r2SCAN predicts that thallium metal (Tl) [#225] has an energy above hull of 18 meV/atom, a cohesive energy of 2.07 eV/atom, a states at Fermi level of 0.59 per eV per atom, an unenhanced Sommerfeld coefficient of 1.40 mJ/(mol K²), a density of 11.39 g/cm³ and a formation energy with spin-orbit coupling of 0.012 eV/atom. Measurements on Tl (P63/mmc) find a cohesive energy of 182.2 kJ/mol (sublimation enthalpy to atoms). Measurements on Tl (hcp, P63/mmc) find a density of 11.87 g/cm³. Measurements on Tl (α, A3, P63/mmc) find a Sommerfeld coefficient of 1.47 mJ/(mol K²).

r2SCAN predicts that La₂FeCoSi₂ [#115] has an energy above hull of 59 meV/atom, a cohesive energy of 4.98 eV/atom, a states at Fermi level of 0.46 per eV per atom, an unenhanced Sommerfeld coefficient of 6.42 mJ/(mol K²) and a density of 6.15 g/cm³.

r2SCAN gives Ba₃YMg₄ [#123] an energy above hull of 42 meV/atom, a cohesive energy of 2.17 eV/atom, a states at Fermi level of 0.70 per eV per atom, an unenhanced Sommerfeld coefficient of 13.28 mJ/(mol K²) and a density of 3.30 g/cm³.

r2SCAN gives VWMo₂ [#123] an energy above hull of 9 meV/atom, a cohesive energy of 6.08 eV/atom, a states at Fermi level of 0.45 per eV per atom, an unenhanced Sommerfeld coefficient of 4.24 mJ/(mol K²), a density of 11.76 g/cm³ and a formation energy with spin-orbit coupling of -0.096 eV/atom.